DFT results

SevenNet-0 (machine-learned potential) run on rocksalt cadmium(II) sulfide (space group Fm-3m) finished: unit cell volume = 166.9 Å³, number of atoms in the cell = 8, volume per atom = 20.87 Å³
DFT-LDA run on SnZnO2 (space group Cmc2_1) finished: cell volume = 207.2 Å³, number of formula units Z = 4
GFN1-xTB (tight binding) run on Ti2Pt3S2Se8 (space group P-3m1) finished: cell volume = 275.8 Å³, number of atoms in the cell = 15
r²SCAN run on vanadium antimonate (VSbO4) (space group I4_1/amd) finished: unit-cell volume (24 atoms) = 324.0 Å³
MACE-MPA-0 (machine-learned potential) run on CaLaAg2Pb2 (space group P-3m1) finished: unit-cell volume (Z = 1) = 162.3 Å³, volume per atom = 27.06 Å³
r2SCAN+rVV10 run on Hg4AsI5 (space group Cmce) finished: unit cell volume = 2893 Å³, number of formula units Z = 8
revTPSS run on half-Heusler magnesium silver antimonide finished: unit cell volume (12 atoms) = 273.2 Å³
r²SCAN run on SrZrNi10 (space group Pmmm) finished: conventional cell volume (12 atoms) = 159.6 Å³, volume per atom = 13.30 Å³
PBE+D4 run on S (space group R-3m) finished: unit-cell volume (hexagonal axes) = 49.37 Å³, number of atoms in the cell = 3
r2SCAN+rVV10 run on PbVAsO6 (space group P312) finished: conventional cell volume = 113.2 Å³, number of atoms in the cell = 9
r²SCAN run on TmMg2 (space group I4/mmm) finished: unit cell volume (Z = 6) = 452.0 Å³
PET-OMat-S (machine-learned potential) run on GaAl4BN6 (space group P3m1) finished: cell volume (Z = 1) = 121.0 Å³
GGA-PBE run on Al3P3N8 (space group P-6) finished: cell volume = 155.6 Å³, number of formula units Z = 1
GGA-PBEsol run on Zr2SiN4 (space group R3m) finished: cell volume V (hexagonal axes) = 488.4 Å³, number of formula units Z = 6
r2SCAN+rVV10 run on PbGe4Si3 (space group I-42m) finished: cell volume V = 370.7 Å³, number of formula units Z = 2
r2SCAN-L run on Ba2CoSbO6 (space group Fm-3m) (remark: not the ground state) finished: cell volume (40 atoms) = 533.6 Å³, volume per atom = 13.34 Å³
r²SCAN run on Sr4V3O10 (space group I4/mmm) finished: unit cell volume (34 atoms) = 410.0 Å³
r2SCAN+D4 run on MgIn2Se2Te2 (space group P1) finished: volume of the unit cell = 223.4 Å³, number of atoms in the cell = 7
r2SCAN+SOC run on Zn4SSeTe2 (space group P3m1) finished: cell volume = 198.4 Å³, number of formula units Z = 1, volume per atom = 24.80 Å³
GGA-PBEsol run on KScS2 (space group R-3m) finished: unit cell volume (hexagonal axes, 12 atoms) = 267.9 Å³
r2SCAN+U+rVV10 run on KTiCl4 (space group C2/c) finished: cell volume V (Z = 4) = 763.7 Å³
SevenNet-0 (machine-learned potential) run on PbLa2ZrO6 (space group R32) finished: conventional cell volume (hexagonal axes) = 524.8 Å³, number of formula units Z = 3
r²SCAN run on Zr4Zn3 (space group P6/mmm) finished: conventional cell volume = 132.0 Å³, number of atoms in the cell = 7
WC run on TlGa2AlAs4 (space group I-42m) finished: cell volume = 392.7 Å³, number of formula units Z = 2, volume per atom = 24.54 Å³
HSE run on Rb2SeCl4Br2 (space group I4/mmm) finished: volume of the conventional unit cell = 564.4 Å³, number of atoms in the cell = 18, volume per atom = 31.36 Å³
r2SCAN+U+rVV10 run on BaSr2NiO4 (space group Immm) finished: conventional cell volume = 249.0 Å³, number of formula units Z = 2
r2SCAN+rVV10 run on HfGa (space group P4/mmm) finished: unit cell volume (2 atoms) = 35.70 Å³
r2SCAN+D3(BJ)-ATM run on Rb2MgCl4 (space group I4/mmm) finished: cell volume V (14 atoms) = 397.2 Å³
PET-OMAD-S (machine-learned potential) run on Ag2Al2STe3 (space group C2) finished: unit cell volume = 437.2 Å³, number of formula units Z = 2
GGA-PBEsol run on LaNi4Sn (space group Cmmm) finished: volume of the conventional unit cell (Z = 2) = 186.1 Å³
r²SCAN run on Sr2Pt3Zn6 (space group P-62m) finished: unit cell volume = 216.3 Å³, number of formula units Z = 1
DFT-LDA run on YSc2N3 (space group I4/mmm) finished: cell volume (12 atoms) = 144.4 Å³